| crystal | symmetry | method | volume of the MLFF-optimized structure without DFT optimization [Å³ per atom] | formation energy from a machine-learning potential on its own relaxed structure without DFT relaxation [eV per atom] | machine-learned force field energy above the hull of competing phases (MLFF-optimised geometry, not optimised by DFT) [meV/atom] |
|---|---|---|---|---|---|
| DyBi2InO6 | R3 | a learned potential, on a structure that the potential relaxed and DFT didn't | 15.13 | -2.004 | 42 |
| Ta2Cu | Pnma | a learned potential, on a structure that the potential relaxed and DFT didn't | 15.95 | 0.159 | 159 |
| Sr3Cd3Si4O14 | Cm | a learned potential, on a structure that the potential relaxed and DFT didn't | 14.36 | -2.844 | 34 |